First-principles data

## Au-Ag-Cd compound Au$_4$Ag$_2$Cd$_3$ in C2/m
optB88-vdW results
cell volume: 347.9 Å³
number of formula units Z: 2

## Ca-Ni-Sn compound CaNiSn in C2/m
DFT-r2SCAN results
unit-cell volume: 266.0 Å³
number of atoms in the cell: 12